compound & symmetry & system & functional & E$_{form}$ at the VBM (q = 0) [eV] & E$_{form}$ at the VBM (q = -1) [eV] \\
\hline
Hf2RuPdBi2 & I-42d & Sn on Bi's site, in the growth that favours it most & r²SCAN with HSE06 band edges & 0.64 & 0.65 \\